Computed values

When a vacant S site in Ge$_{2}$SeS [P2$_{1}$/m] is calculated with r2SCAN+rVV10 with HSE06 band edges, the trap level E$_{t}$ − E$_{v}$ (0/2+) is 0.39 eV and the trap depth E$_{c}$ − E$_{t}$ (0/2+) is 1.15 eV.
We ran r2SCAN with HSE06 band edges on a vacant Cu site in Cu$_{2}$MoO$_{4}$ [Fddd] (remark: further charges may be stable) and found that its trap level E$_{t}$ − E$_{v}$ (−/0) is 0.60 eV and its trap depth E$_{c}$ − E$_{t}$ (−/0) is 1.94 eV.
We ran DD-RSH-CAM on interstitial Fe in 2H-WS$_{2}$ and found that its trap level E$_{t}$ − E$_{v}$ (0/+) is 1.58 eV and its trap depth E$_{c}$ − E$_{t}$ (0/+) is 0.04 eV.
When a vacant Li site in LiMg$_{4}$Os$_{2}$H$_{13}$ [P6$_{3}$/mmc] is calculated with DD-RSH-CAM, the trap level E$_{t}$ − E$_{v}$ (−/+) is 2.76 eV and the trap depth E$_{c}$ − E$_{t}$ (−/+) is 3.04 eV.
When F replacing Te in HgCdTe$_{2}$ [Pmn2$_{1}$] (2a position with (x, y, z) = (0, 0.42, 0.87)) is calculated with HSE06, the trap level E$_{t}$ − E$_{v}$ (0/+) is 0.72 eV and the trap depth E$_{c}$ − E$_{t}$ (0/+) is 0.00 eV.
We ran HSE06 on a N dopant on a Se site (N_Se) in BiAl2Se4 [P4/nnc] and found that its trap level E$_{t}$ − E$_{v}$ (−/+) is 0.67 eV and its trap depth E$_{c}$ − E$_{t}$ (−/+) is 2.35 eV.
When Li replacing Sr in SrCuScSe$_{3}$ [P2$_{1}$/m] is calculated with r2SCAN with HSE06 band edges, the trap level E$_{t}$ − E$_{v}$ (−/0) is 0.04 eV and the trap depth E$_{c}$ − E$_{t}$ (−/0) is 1.26 eV.
When La replacing Ba in Ba$_{2}$ZrTiO$_{6}$ [Fm$\bar{3}$m] is calculated with HSE06 (remark: further charges may be stable), the trap level E$_{t}$ − E$_{v}$ (0/+) is 3.79 eV and the trap depth E$_{c}$ − E$_{t}$ (0/+) is 0.08 eV.
We ran r2SCAN with HSE06 band edges on a vacant Sb site in Ba$_{2}$DySbO$_{6}$ [Fm$\bar{3}$m] (remark: 4f levels left out) and found that its trap level E$_{t}$ − E$_{v}$ (2+/3+) is 1.28 eV, its trap depth E$_{c}$ − E$_{t}$ (2+/3+) is 4.36 eV, its trap level E$_{t}$ − E$_{v}$ (4−/−) is 2.31 eV and its trap depth E$_{c}$ − E$_{t}$ (4−/−) is 3.33 eV.
When Y replacing Al next to Ge replacing Al in wurtzite AlN [P6$_{3}$mc] is calculated with r2SCAN (remark: the host may rearrange around Ge_Al–Y_Al(-1)), the trap level E$_{t}$ − E$_{v}$ (−/+) is 3.99 eV.
We ran HSE06 on interstitial H in AgGaP$_{2}$Se$_{6}$ [P$\bar{3}$1c] and found that its trap level E$_{t}$ − E$_{v}$ (−/+) is 0.96 eV and its trap depth E$_{c}$ − E$_{t}$ (−/+) is 0.40 eV.
When Li replacing Hg in Hg$_{2}$GeO$_{4}$ [Fddd] is calculated with HSE06, the trap level E$_{t}$ − E$_{v}$ (0/+) is 0.59 eV, the trap depth E$_{c}$ − E$_{t}$ (0/+) is 1.70 eV, the trap level E$_{t}$ − E$_{v}$ (−/0) is 0.65 eV and the trap depth E$_{c}$ − E$_{t}$ (−/0) is 1.64 eV.
We ran r2SCAN with HSE06 band edges on Mg replacing Sc in orthorhombic Sc$_{2}$Mo$_{3}$O$_{12}$ and found that its trap level E$_{t}$ − E$_{v}$ (−/0) is 1.23 eV and its trap depth E$_{c}$ − E$_{t}$ (−/0) is 3.91 eV.
When a vacant Si site in orthorhombic Sr$_{2}$Si is calculated with HSE06 (remark: further charges may be stable), the trap level E$_{t}$ − E$_{v}$ (+/2+) is 0.63 eV and the trap depth E$_{c}$ − E$_{t}$ (+/2+) is 0.19 eV.
When C replacing N in ScAl$_{7}$N$_{8}$ [Cm] (on the 4b lattice site at 0.03, 0.26, 0.18) is calculated with r2SCAN with HSE06 band edges (remark: further charges may be stable), the trap level E$_{t}$ − E$_{v}$ (+/3+) is 0.82 eV, the trap depth E$_{c}$ − E$_{t}$ (+/3+) is 4.52 eV, the trap level E$_{t}$ − E$_{v}$ (0/+) is 0.84 eV, the trap depth E$_{c}$ − E$_{t}$ (0/+) is 4.51 eV, the trap level E$_{t}$ − E$_{v}$ (−/0) is 2.62 eV and the trap depth E$_{c}$ − E$_{t}$ (−/0) is 2.72 eV.
When F replacing O in CaCu$_{2}$O$_{4}$ [I4$_{1}$/a] is calculated with HSE06, the trap level E$_{t}$ − E$_{v}$ (0/+) is 1.20 eV, the trap depth E$_{c}$ − E$_{t}$ (0/+) is 1.07 eV, the trap level E$_{t}$ − E$_{v}$ (−/0) is 1.61 eV and the trap depth E$_{c}$ − E$_{t}$ (−/0) is 0.65 eV.
We ran r2SCAN+rVV10 with HSE06 band edges on Zn replacing In in InBr$_{3}$ [R$\bar{3}$] and found that its trap level E$_{t}$ − E$_{v}$ (0/+) is 0.68 eV, its trap depth E$_{c}$ − E$_{t}$ (0/+) is 3.12 eV, its trap level E$_{t}$ − E$_{v}$ (−/0) is 0.92 eV and its trap depth E$_{c}$ − E$_{t}$ (−/0) is 2.88 eV.
We ran r2SCAN+rVV10 with HSE06 band edges on Se replacing P in BaP$_{3}$ [C2/m] (crystallographic position 8j, x/a = 0.08, y/b = 0.27, z/c = 0.71) and found that its trap level E$_{t}$ − E$_{v}$ (0/+) is 0.93 eV, its trap depth E$_{c}$ − E$_{t}$ (0/+) is 0.24 eV, its trap level E$_{t}$ − E$_{v}$ (−/0) is 1.01 eV and its trap depth E$_{c}$ − E$_{t}$ (−/0) is 0.16 eV.
We ran r2SCAN+rVV10 with HSE06 band edges on interstitial H in CsSbPo$_{2}$ [P2$_{1}$/c] and found that its trap level E$_{t}$ − E$_{v}$ (−/+) is 0.47 eV and its trap depth E$_{c}$ − E$_{t}$ (−/+) is 0.28 eV.
We ran HSE06 on Se on the W site in WSeS [P$\bar{3}$m1] and found that its trap level E$_{t}$ − E$_{v}$ (−/0) is 0.80 eV and its trap depth E$_{c}$ − E$_{t}$ (−/0) is 0.59 eV.
When Mg on Sc's site in CuScHfSe4 [Imma] is calculated with r2SCAN with HSE06 band edges, the trap level E$_{t}$ − E$_{v}$ (−/0) is 0.01 eV and the trap depth E$_{c}$ − E$_{t}$ (−/0) is 0.58 eV.
When Sr replacing Rb in hexagonal Rb$_{3}$Sb (on the 2b lattice site at 0, 0, 0.25) is calculated with r2SCAN+rVV10 with HSE06 band edges, the trap level E$_{t}$ − E$_{v}$ (0/+) is 0.63 eV and the trap depth E$_{c}$ − E$_{t}$ (0/+) is 0.02 eV.
When a F self-interstitial in alpha-PbO2-type MgF$_{2}$ is calculated with HSE06, the trap level E$_{t}$ − E$_{v}$ (0/+) is 1.00 eV, the trap depth E$_{c}$ − E$_{t}$ (0/+) is 8.67 eV, the trap level E$_{t}$ − E$_{v}$ (−/0) is 2.94 eV and the trap depth E$_{c}$ − E$_{t}$ (−/0) is 6.72 eV.
We ran HSE06 on Cl on S's site in Ag3TaS4 [P-43m] (remark: further charges may be stable) and found that its trap level E$_{t}$ − E$_{v}$ (−/+) is 1.64 eV and its trap depth E$_{c}$ − E$_{t}$ (−/+) is 1.14 eV.
When interstitial Zn in anatase TiO$_{2}$ [I4$_{1}$/amd] is calculated with DD-RSH-CAM (remark: further charges may be stable), the trap level E$_{t}$ − E$_{v}$ (+/2+) is 3.98 eV.
We ran DD-RSH-CAM on In on the Sr site in brownmillerite-type Sr$_{2}$In$_{2}$O$_{5}$ (remark: further charges may be stable) and found that its trap level E$_{t}$ − E$_{v}$ (−/+) is 3.23 eV and its trap depth E$_{c}$ − E$_{t}$ (−/+) is 0.33 eV.
We ran r2SCAN+rVV10 with HSE06 band edges on a vacant Cd site in MgCdTe$_{2}$ [P$\bar{4}$m2] (remark: further charges may be stable) and found that its trap level E$_{t}$ − E$_{v}$ (2−/−) is 1.14 eV and its trap depth E$_{c}$ − E$_{t}$ (2−/−) is 1.23 eV.
When Na on the Dy site in NaDySe$_{2}$ [R$\bar{3}$m] is calculated with DD-RSH-CAM (remark: further charges may be stable; 4f levels left out), the trap level E$_{t}$ − E$_{v}$ (2−/0) is 0.75 eV and the trap depth E$_{c}$ − E$_{t}$ (2−/0) is 2.35 eV.
When Al replacing Si in H-type La$_{2}$Si$_{2}$O$_{7}$ (Wyckoff site 2i, x = 0.16, y = 0.19, z = 0.41) is calculated with HSE06, the trap level E$_{t}$ − E$_{v}$ (−/+) is 1.01 eV and the trap depth E$_{c}$ − E$_{t}$ (−/+) is 5.87 eV.
We ran r2SCAN+rVV10 with HSE06 band edges on Ba vacancy in Ba4SeS3 [Cmmm] (site 4j at 0 0.25 0.5) (remark: further charges may be stable) and found that its trap level E$_{t}$ − E$_{v}$ (−/2+) is 0.76 eV, its trap depth E$_{c}$ − E$_{t}$ (−/2+) is 2.23 eV, its trap level E$_{t}$ − E$_{v}$ (2−/−) is 1.07 eV and its trap depth E$_{c}$ − E$_{t}$ (2−/−) is 1.93 eV.
We ran r2SCAN with HSE06 band edges on a vacant Sb site in Tb$_{3}$Cu$_{3}$Sb$_{4}$ [I$\bar{4}$3d] (remark: 4f levels left out) and found that its trap level E$_{t}$ − E$_{v}$ (−/0) is 0.28 eV and its trap depth E$_{c}$ − E$_{t}$ (−/0) is 0.30 eV.
We ran r2SCAN+rVV10 with HSE06 band edges on Mg on the Er site in Er$_{2}$MgSe$_{4}$ spinel (remark: further charges may be stable; 4f levels left out) and found that its trap level E$_{t}$ − E$_{v}$ (−/0) is 0.37 eV and its trap depth E$_{c}$ − E$_{t}$ (−/0) is 1.82 eV.